DFT results

- GaAsP (P content 37.5%)/GaAsP (P content 87.5%) heterojunction, pseudomorphic on GaAs(110): HSE06 + SOC conduction-band edge of GaAs0.125P0.875 above that of GaAs0.625P0.375 0.0141 eV, valence-band edge of GaAs0.625P0.375 above that of GaAs0.125P0.875 0.158 eV, calculated E_g(GaAs0.625P0.375) 1.55 eV, calculated E_g(GaAs0.125P0.875) 1.72 eV
- vertical WTeS/MoTeS heterostructure of monolayers: HSE06 with r2SCAN's spin-orbit shift calculated E_g(MoTeS) 1.49 eV, calculated E_g(WTeS) 1.65 eV